Calculated properties

When LiTi3N4 (space group C2/m, no. 12) is calculated with r²SCAN, the magnetic moment is 0.00 μB per formula unit.
We ran r²SCAN on VFe2Pd (space group P4/mmm, no. 123) and found that its magnetic moment is 2.79 μB per formula unit.